DFT-r2SCAN run on YMn2O6 [P-31m] finished: total magnetic moment = 5.00 μB/formula unit
DFT-r2SCAN run on YPd2Ga [Pnma] finished: magnetic moment = 0.00 μB per formula unit
r2SCAN+U run on MgNiSi2O6 [C2/c] finished: magnetic moment per formula unit = 0.00 μB
DFT-r2SCAN run on Ga2GeTe4 [P-3m1] finished: net magnetic moment = 0.00 μB per formula unit
optB88-vdW run on CoRh4 [I4/m] (remark: another spin order may be lower) finished: net magnetic moment = 1.9 μB/formula unit
WC run on Pt2Cu3Ni3 [Fmmm] finished: magnetic moment = 0.00 μB per formula unit
DFT-HSE06 run on LaLuO2F2 [P21] finished: total spin moment = 0.00 μB per formula unit
DFT-r2SCAN run on calcium zirconium sulfide [R-3] finished: net magnetic moment = 0.00 μB/formula unit
DFT-r2SCAN run on RbO4 [I422] (remark: the magnetic order is undecided) finished: magnetic moment per formula unit = 1.0 μB
DFT-r2SCAN run on Cs3Au6Tl5 [Immm] finished: total spin moment = 0.00 μB/formula unit
LDA+U run on Ti2TaVO8 [Imm2] (remark: another spin order may be lower) finished: magnetic moment = 2.01 μB/formula unit
DFT-r2SCAN run on GdHf6TaO16 [P1] (remark: the magnetic order is undecided) finished: magnetic moment per formula unit = 7.00 μB
DFT-r2SCAN run on Rb2NaSbF6 [Fm-3m] finished: magnetic moment = 0.00 μB/formula unit
DFT-r2SCAN run on double perovskite Sr2CaMoO6 finished: magnetic moment = 0.00 μB per formula unit
DFT-r2SCAN run on LiCo2Ge [Fm-3m] finished: total spin moment per formula unit = 0.00 μB
r2SCAN+U+rVV10 run on TlMn2Br6 [P-31m] finished: magnetic moment = 0.00 μB per formula unit
r2SCAN+rVV10 run on thallium metavanadate [P21/m] finished: magnetic moment = 0.00 μB/formula unit
SCAN run on AuMnO2 [R-3m] (remark: another spin order may be lower) finished: magnetic moment = 4.0 μB per formula unit
r2SCAN+U run on Fe3VO6 [C2/m] finished: net magnetic moment = 1.5 μB/formula unit
DFT-r2SCAN run on MnNi3Zn2 [P4/mmm] finished: magnetic moment per formula unit = 5.17 μB
DFT-r2SCAN run on BaReOsB2 [I-4m2] finished: total spin moment per formula unit = 0.00 μB
DFT-r2SCAN run on PdB3 [P-1] finished: total magnetic moment = 0.00 μB per formula unit
DFT-r2SCAN run on rubidium hexafluoroarsenate [R-3] finished: total spin moment = 0.00 μB/formula unit
DFT (LDA) run on SbVTe4 [P-6m2] (remark: another spin order may be lower) finished: magnetic moment per formula unit = 0.75 μB